Computed values

HSE06 hybrid DFT run on CsPrHgSe3 [Cmcm] (remark: 4f levels left out) finished: theoretical electronic band gap = 2.3 eV
r2SCAN+rVV10 run on CaLa2Bi9 [P4/mmm] finished: Re(ε) at 633 nm = -18, dielectric loss factor ε″ at 633 nm wavelength = 24
r2SCAN meta-GGA run on TaNb2MoC4 [P-1], C2/m order finished: V/N = 11 A^3/atom
r2SCAN meta-GGA run on Sc3Y2Al2N7 [R-3m] (remark: without LO-TO splitting) finished: highest optical phonon frequency at Γ = 700 cm^-1
r2SCAN+rVV10 run on AgSn2As3 [Cc] finished: mean Bader basin volume V_Bader of Ag = 23.8 Å^3, mean Bader basin volume V_Bader of Sn = 25.6 Å^3, mean Bader basin volume V_Bader of As = 29.7 Å^3
r2SCAN meta-GGA run on Fe4Rh3Pd [P4/nmm] finished: magnetic moment = 2.1 μ_B/atom
r2SCAN+rVV10 run on monolayer Ca(OH)2 stacked on monolayer MoTeS finished: binding energy per unit area = 13.8 meV Å⁻², van der Waals gap = 2.32 Å, interface dipole barrier = -0.223 eV
r2SCAN meta-GGA run on ScAu8Ga2 [C2/m] finished: mean Bader basin volume V_Bader of Sc = 10.1 Å^3, mean Bader basin volume V_Bader of Au = 20.4 Å^3, mean Bader basin volume V_Bader of Ga = 12.8 Å^3